First-principles data

Calculations on a (001)-oriented surface of MnFeSi2O6 (space group #15) (terminated by O over O and O, from the bulk band edges) with HSE yield a surface electron affinity χ of 2.20 eV.
Calculations on the (11-20) surface of KAuCl2 (space group P63/mmc) (9.9 Å film) with GGA-PBEsol yield a surface electron affinity χ of 2.58 eV.
With r²SCAN, we obtain for a (10-14)-oriented surface of Li2Ta4O11 (space group #167) (terminated by O (out of TaO2) over Li, TaO (out of TaO2) and O, from the bulk band edges) a surface electron affinity χ of 2.29 eV.
With r2SCAN+SOC, we obtain for a two-dimensional (2D) nanosheet of SnO (space group #29) (1 ML) a surface electron affinity χ of 2.61 eV. As measured, SnO (P4/nmm) has a surface electron affinity of 3.8 eV (printed film about 4 nm thick, UPS).
With r²SCAN, we obtain for a (110)-oriented surface of ZnTa2O6 (space group #136) (terminated by 2 O over O, from the bulk band edges) a surface electron affinity χ of 4.19 eV.
With HSE, we obtain for a (100)-oriented surface of MgMnSe2 (space group #115) (terminated by MnSe over MgSe, from the bulk band edges) a surface electron affinity χ of 3.27 eV.
With r2SCAN+rVV10, we obtain for a (201)-oriented surface of Ag3VSe2S2 (space group #35) (terminated by Se over Se and 3 Ag, from the bulk band edges) a surface electron affinity χ of 4.94 eV.